DFT results

silicon (110)/strontium pyrotantalate (010) interface, fit 2 | r²SCAN+rVV10 | W<sub>sep</sub> 1.01 J/m2 | shortest distance across the interface 1.78 Å | dipole-induced potential shift at the interface 1.76 eV
R-3m Pt3Te4(0001) on Im-3m V(110) | r²SCAN+rVV10 | W<sub>sep</sub> 2.34 J/m2 | shortest distance across the interface 2.58 Å | V<sub>CPD</sub> -0.252 eV